Simulation summary

Compound; Symmetry; Method; P type limit above valence band [eV]; N type limit below conduction band [eV]
AgZn2AlTe4; I-42m; r²SCAN+rVV10 with HSE06 band edges; 0.26; 0.97
MgHgSi2P4; I-4; r²SCAN with HSE06 band edges; 0.51; 0.21